Computed values

Within r2SCAN+rVV10, SiTeS (P21/c) is found to have a cell volume V (Z = 4) of 349.6 Å³.